First-principles data

## MgTi$_{3}$O$_{6}$ (space group R$\bar{3}$, no. 148)
r²SCAN+DMFT at 600 K results
spectral weight on magnetic ions normalised to the total at the poorer edge of the DMFT energy gap, assigned 0 if there is no gap or a broad band sets it: 0.00 %
electronic heat capacity coefficient by DMFT: 24 mJ/(mol K²)

## NiCo$_{4}$Pd (space group P2/m, no. 10)
PBEsol+DMFT results
Sommerfeld parameter γ: 108.42 mJ/(mol K²)